Calculated properties

[HSE] tetragonal intermetallic MnCoAl4 in P4/mmm: unit-cell volume (Z = 1) = 77.13 Å³
[r²SCAN] CaRu2Zn2B in P4/mmm: unit-cell volume = 94.62 Å³, number of formula units Z = 1
[GGA-PBEsol] rhombohedral intermetallic Fe2Co4NiGa3 in R-3m: volume of the unit cell (hexagonal axes) = 339.3 Å³, number of formula units Z = 3
[GGA-PBEsol] rhombohedral VNi2Si3 (vanadium nickel silicide) in R3m: unit cell volume (hexagonal axes, Z = 3) = 236.0 Å³
[MACE-MPA-0 (machine-learned potential)] hexagonal intermetallic Fe4HgPb in P-6m2: volume of the unit cell = 93.51 Å³, number of formula units Z = 1
[r²SCAN] Sc2Co in I4/mcm: volume of the unit cell = 224.9 Å³, number of atoms in the cell = 12
[r²SCAN] hexagonal HfWSi (hafnium tungsten silicide) in P-62m: unit-cell volume (Z = 3) = 147.1 Å³
[r2SCAN+rVV10] FrK2Ag3Bi2 in R-3m: unit cell volume (hexagonal axes, Z = 3) = 799.9 Å³, volume per atom = 33.33 Å³
[r²SCAN] tetragonal KAcSnPbSe4 in I-4m2: conventional cell volume (16 atoms) = 491.8 Å³
[r2SCAN+rVV10] trigonal tantala in P-3c1: conventional cell volume = 531.3 Å³, number of formula units Z = 6
[SevenNet-l3i5 (machine-learned potential)] tetragonal Zr2Ni2GaSb (zirconium nickel gallium antimonide) in I-42d: unit cell volume (Z = 4) = 449.7 Å³, volume per atom = 18.74 Å³
[r2SCAN+U] tetragonal Ca2Cu3Mn3Tc8O24 in P-4m2: cell volume V = 430.8 Å³, number of atoms in the cell = 40, volume per atom = 10.77 Å³